Calculated properties

When TiB (Pnma) is measured, the formation enthalpy is -160.25 kJ/mol (298 K).
Q: What does PBEsol give for TiB (space group Cmcm, orthorhombic)?
A: The ΔE$_f$ is -0.89 eV/atom.

Q: What does r²SCAN+rVV10 give for 1T-TiTe2 (space group P-3m1) (remark: metallic, and in good metals electrons carry most of the heat)?
A: The Wiedemann–Franz estimate of the electron thermal conductivity in r2SCAN at 300 K is 8.3 W/m·K, the bulk/shear modulus ratio is 1.52, the longitudinal sound velocity is 3.07 km s⁻¹, the transverse elastic wave velocity v$_t$ is 1.82 km s⁻¹, the mean sound velocity v$_m$ is 2.02 km s⁻¹, the Debye temperature (Θ$_D$) is 199 K and the κ$_L$,min is 0.41 W/m·K.

Q: What does r²SCAN+rVV10 give for BaAg$_2$GeSeS$_3$ (space group P1, triclinic)?
A: The n(Ag 4d) per atom summed over filled states is 9.8, the VBM-referenced center of mass of the occupied Ag 4d partial DOS is -4.22 eV, the n(Ba 5p) per atom summed over filled states is 6.0, the VBM-referenced center of mass of the occupied Ba 5p partial DOS is -13.48 eV, the n(Ge 4s) per atom summed over filled states is 1.2 and the VBM-referenced center of mass of the occupied Ge 4s partial DOS is -11.20 eV.

Q: What does r2SCAN give for ordered Ga$_{0.25}$Al$_{0.75}$P$_{0.5}$As$_{0.5}$ (space group Pmm2, orthorhombic)?
A: The mean atomic volume is 21.6 Å3/atom.

Task: estimate the r2SCAN result for YAgAuZn (space group F$\bar{4}$3m, cubic).
Answer: unscreened plasma frequency 5.75 eV, rms electron group velocity at E$_F$ 6.26 ×10⁵ m/s and ρ·λ 10.1 ×10⁻¹⁶ Ω m²

Task: estimate the r²SCAN+rVV10 result for PdSiS$_3$ (space group C2/m, monoclinic) (at 300 K).
Answer: κ$_{ph}$ ∥ a 1.4 W/m·K, b-axis lattice thermal conductivity 53 W/m·K and κ$_{lat}$ (c axis) 1.9 W/m·K

Q: What does r²SCAN+rVV10 give for Ba$_2$GaTiTe$_5$ (space group Cmc2$_1$, orthorhombic)?
A: The magnetic moment is 0.00 Bohr magnetons per atom.

Task: estimate the r2SCAN result for Na4BiInO6 (space group C2).
Answer: energy offset between the first and second valence bands 0.00 eV